Simulation summary

## rhombohedral Ba3UVS6 (R-3c)
r²SCAN+rVV10 results
energy above hull: 0.0 meV/atom
cohesive energy: 5.44 eV/atom
density: 5.26 g/cm³
formation energy with spin-orbit coupling: -2.157 eV/atom

## monoclinic C13H18BrClO3 (P21)
r²SCAN+rVV10 results
energy above hull: 161 meV/atom
cohesive energy: 4.54 eV/atom
density: 1.68 g/cm³